{"compound": "Sr3CuFe2O8", "space_group": "Pmmm", "method": "r²SCAN", "density [g/cc]": 5.61, "decomposition energy (negative if stable) [meV per atom]": 14, "cohesion energy [eV/atom]": 5.13, "N(E_F) [per eV per atom]": 0.09}
{"compound": "Y2ZnPbBi", "space_group": "R-3m", "method": "r²SCAN", "density [g/cc]": 8.07, "decomposition energy (negative if stable) [meV per atom]": 0, "cohesion energy [eV/atom]": 3.74, "N(E_F) [per eV per atom]": 0.15}
{"compound": "CaPt2Si2", "space_group": "P4/nmm", "method": "r²SCAN", "density [g/cc]": 9.30, "cohesion energy [eV/atom]": 5.57, "N(E_F) [per eV per atom]": 0.41}
{"compound": "YMn2Co2", "space_group": "I4/mmm", "method": "GGA-PBE", "density [g/cc]": 6.89, "cohesion energy [eV/atom]": 4.44, "N(E_F) [per eV per atom]": 0.74}
{"compound": "U2Si", "space_group": "Pnma", "method": "r²SCAN", "density [g/cc]": 13.26, "cohesion energy [eV/atom]": 5.51, "N(E_F) [per eV per atom]": 1.43}
{"compound": "Sr2MnTcO6", "space_group": "Fm-3m", "method": "r²SCAN", "density [g/cc]": 6.05, "decomposition energy (negative if stable) [meV per atom]": 24, "cohesion energy [eV/atom]": 5.52, "N(E_F) [per eV per atom]": 0.17}
{"compound": "Mg2Ni6BH", "space_group": "P6_3mc", "method": "r²SCAN", "density [g/cc]": 6.60, "decomposition energy (negative if stable) [meV per atom]": 48, "cohesion energy [eV/atom]": 4.19, "N(E_F) [per eV per atom]": 0.08}
{"compound": "VCrP2", "space_group": "P-6m2", "method": "r²SCAN", "density [g/cc]": 5.34, "cohesion energy [eV/atom]": 4.35, "N(E_F) [per eV per atom]": 0.588}
{"compound": "Ti4Mo2Al3", "space_group": "P-31m", "method": "GGA-PBE", "density [g/cc]": 5.36, "decomposition energy (negative if stable) [meV per atom]": 36, "cohesion energy [eV/atom]": 5.22, "N(E_F) [per eV per atom]": 0.79}
{"compound": "KNa2BiF6", "space_group": "Pmn2_1", "method": "r2SCAN+rVV10", "density [g/cc]": 5.04, "decomposition energy (negative if stable) [meV per atom]": 42, "cohesion energy [eV/atom]": 3.96}
{"compound": "Pd5Ga3", "space_group": "Cmmm", "method": "r²SCAN", "density [g/cc]": 10.56, "decomposition energy (negative if stable) [meV per atom]": 29, "cohesion energy [eV/atom]": 4.25, "N(E_F) [per eV per atom]": 0.34}
{"compound": "Zr2IBr3", "space_group": "Pm", "method": "r2SCAN+rVV10", "density [g/cc]": 5.61, "decomposition energy (negative if stable) [meV per atom]": 36, "cohesion energy [eV/atom]": 4.34}
{"compound": "LaAgOSe", "space_group": "P4/nmm", "method": "r2SCAN+D4", "density [g/cc]": 7.16}
{"compound": "Sc2Mn3Fe", "space_group": "R-3m", "method": "r²SCAN", "density [g/cc]": 5.22, "decomposition energy (negative if stable) [meV per atom]": 77, "cohesion energy [eV/atom]": 3.80, "N(E_F) [per eV per atom]": 0.84}
{"compound": "LuAlF6", "space_group": "R-3", "method": "r²SCAN", "density [g/cc]": 4.63, "decomposition energy (negative if stable) [meV per atom]": 29, "cohesion energy [eV/atom]": 5.75}
{"compound": "Bi4CdTe7", "space_group": "P-3m1", "method": "r2SCAN+rVV10", "density [g/cc]": 7.55, "decomposition energy (negative if stable) [meV per atom]": 10, "cohesion energy [eV/atom]": 2.72}
{"compound": "Ni2TeI", "space_group": "P4mm", "method": "r²SCAN", "density [g/cc]": 6.49, "decomposition energy (negative if stable) [meV per atom]": 155, "cohesion energy [eV/atom]": 3.28, "N(E_F) [per eV per atom]": 0.37}
{"compound": "α-uranic oxide", "space_group": "P-3m1", "observed": "density = 8.34 g/cm³ (α, hexagonal, X-ray)", "method": "r²SCAN", "density [g/cc]": 9.29, "cohesion energy [eV/atom]": 6.67}
{"compound": "BeZnSTe", "space_group": "R3m", "method": "r²SCAN", "density [g/cc]": 4.545, "mean nearest-neighbor separation [Å]": 2.344, "cell parameter a [Å]": 3.907, "unit-cell edge length c [Å]": 19.41, "average Be-site bond length (4 nearest neighbors) [Å]": 2.352}
{"compound": "LiCeON", "space_group": "P4/nmm", "method": "r2SCAN+rVV10", "density [g/cc]": 4.63, "decomposition energy (negative if stable) [meV per atom]": 153, "cohesion energy [eV/atom]": 5.43}
{"compound": "RbBeAs", "space_group": "P6_3/mmc", "method": "r2SCAN+rVV10", "density [g/cc]": 3.89, "decomposition energy (negative if stable) [meV per atom]": 61, "cohesion energy [eV/atom]": 3.09}
{"compound": "Li5Hg2Bi5", "space_group": "P4mm", "method": "r2SCAN+rVV10", "density [g/cc]": 8.67, "decomposition energy (negative if stable) [meV per atom]": 26, "cohesion energy [eV/atom]": 2.18, "N(E_F) [per eV per atom]": 0.28}
{"compound": "CaMgMnBi2", "space_group": "P-3m1", "method": "r²SCAN", "density [g/cc]": 6.11, "decomposition energy (negative if stable) [meV per atom]": 4, "cohesion energy [eV/atom]": 2.88}
{"compound": "Tl3CuI4", "space_group": "I-43m", "method": "r2SCAN+rVV10", "density [g/cc]": 7.06, "decomposition energy (negative if stable) [meV per atom]": 48, "cohesion energy [eV/atom]": 2.68}